* InGaO3(10-12) (P63/mmc) with a ScN(100) (Fm-3m) overlayer: r2SCAN+rVV10 with HSE06 band edges VBM of the film relative to the substrate 2.05 eV, CBM of the film relative to the substrate -0.325 eV